Simulation summary

Calculations on Mo2RuNi (P4/mmm, #123) with OFR2 yield a volume of the unit cell (Z = 1) of 54.33 Å³ and a volume per atom of 13.58 Å³.

Calculations on orthorhombic CsPbBr3 (Pnma) with DFT-r2SCAN yield a unit cell volume of 769.5 Å³, a number of formula units Z of 4 and a volume per atom of 38.48 Å³.

With PET-OMat-S (machine-learned potential), we obtain for Ag2CuAl (P3m1, #156) a unit cell volume of 63.19 Å³ and a number of formula units Z of 1.

With vdW-DF3-opt1, we obtain for Cu2HgSnS4 (I-42m) a unit cell volume (16 atoms) of 338.4 Å³ and a volume per atom of 21.15 Å³.

Calculations on PdSn (P213, #198) with TM yield a unit cell volume of 146.0 Å³, a number of formula units Z of 4 and a volume per atom of 18.25 Å³.

Calculations on PtSi (P213, #198) with DFT-PBEsol yield a unit cell volume (Z = 4) of 117.6 Å³.

Calculations on LaPtSn (P-6m2) with DFT-r2SCAN yield a cell volume of 149.9 Å³, a number of formula units Z of 2 and a volume per atom of 24.98 Å³.

With DFT-r2SCAN, we obtain for PdCd (Pnma) a volume of the conventional unit cell (Z = 4) of 136.1 Å³.

With r²SCAN-L, we obtain for ScRh3B2 (P6/mmm) a unit cell volume (6 atoms) of 76.45 Å³.

With DFT-r2SCAN, we obtain for AgCu2S2 (P-421m, #113) a unit cell volume of 167.8 Å³ and a number of formula units Z of 2.

With r²SCAN+rVV10+SOC, we obtain for Si9C (R3m, #160) a cell volume V (hexagonal axes, Z = 3) of 543.8 Å³ and a volume per atom of 18.13 Å³.

With MACE-MPA-0 (machine-learned potential), we obtain for NdAs2O4Cl (P4/mmm) a unit cell volume of 120.2 Å³ and a number of atoms in the cell of 8.

With revPBE+D3(BJ), we obtain for rock-salt LaTe (Fm-3m, #225) a volume of the unit cell of 260.3 Å³, a number of formula units Z of 4 and a volume per atom of 32.54 Å³.

With DFT-HSE06, we obtain for Fe2Al3Sn (Fd-3m, #227) a volume of the conventional unit cell of 1386 Å³ and a number of formula units Z of 16.

Calculations on normal spinel MgAl2O4 with DFT-r2SCAN yield a unit cell volume of 528.6 Å³ and a number of formula units Z of 8.

With DFT-r2SCAN, we obtain for Zn3GaRhO6 (R3m, #160) a volume of the unit cell (hexagonal axes, Z = 3) of 369.3 Å³.

Calculations on CrWPt10 (I4/mmm, #139) with MACE-MPA-0 (machine-learned potential) yield a volume of the unit cell (Z = 2) of 369.9 Å³ and a volume per atom of 15.41 Å³.

With DFT-r2SCAN, we obtain for Te6O11Br2 (Cmcm, #63) a conventional cell volume (Z = 4) of 1308 Å³ and a volume per atom of 17.21 Å³.

With DFT-r2SCAN, we obtain for Nb4GeC3 (P63/mmc, #194) a unit-cell volume of 205.1 Å³ and a number of atoms in the cell of 16.

Calculations on CdSnZn2Te4 (C2/m, #12) with DFT-PBEsol yield a unit cell volume of 408.3 Å³ and a number of formula units Z of 2.

Calculations on NaAs3O4Br2 (Amm2) with DFT (LDA) yield a unit cell volume of 301.6 Å³ and a number of formula units Z of 2.

Calculations on vacancy-ordered double perovskite Rb2TiCl6 (Fm-3m) with DFT (LDA) yield a unit cell volume of 871.3 Å³, a number of atoms in the cell of 36 and a volume per atom of 24.20 Å³.

With DFT-r2SCAN, we obtain for W2O5 (P-1, #2) a cell volume of 162.7 Å³ and a number of formula units Z of 2.

With SevenNet-l3i5 (machine-learned potential), we obtain for Sr2TiNbO6 (P4/mmm, #123) a cell volume of 130.2 Å³ and a number of formula units Z of 1.